Calculated properties

When Cu2SbTe in P-6m2 is calculated with DFT (r2SCAN), the width of the hyperbolic frequency range is 0.00 eV and the mean imaginary part of the interband dielectric function from 800 to 2500 nm is 38. When FeNi4AsTe2 in Pc is calculated with DFT (r2SCAN), the maximum on-site magnetic moment is 3.23 μB, the saturation magnetisation μ_0M_s is 0.00 T, the Fermi-level spin polarization magnitude is 0.00 % and the energy of the lowest non-ferromagnetic order relative to the ferromagnetic state is -121 meV per magnetic atom. We ran DFT (r2SCAN) on trigonal RbAl(SeO₄)₂(0001) surface in P3̄ and found that its surface energy per unit area is 0.3 J/m^2. We ran r2SCAN+rVV10 on Pmc21 AlGaN2(100) [wurtzite (11-20)] on Cmcm InPO4(011) and found that its interfacial work of separation is 1.73 J/m^2, its shortest distance across the interface is 1.80 Å and its interfacial dipole energy is -1.38 eV. When ScIr deposited on O-terminated diamond(100) is calculated with DFT (r2SCAN), the energy per unit interface area is -5.49 J/m^2. We ran DD-RSH-CAM on Cd on Mg's site in MgCd3S4 in P-43m (remark: further charges may be stable) and found that its (+2/0) thermodynamic transition level above the valence band edge is 0.29 eV and its (+2/0) thermodynamic transition level below the conduction band edge is 3.09 eV. We ran r2SCAN+rVV10 on orthorhombic Ag₂HgSI₂ in Cmc2₁ and found that its net spin moment is 0.0 μ_B/atom. When orthorhombic NiSiTe in Pca2₁ is calculated with DFT (r2SCAN), the C11 is 231 GPa, the C12 is 50.7 GPa, the C13 is 43.3 GPa, the C22 is 211 GPa, the C23 is 35.1 GPa and the C33 is 246 GPa.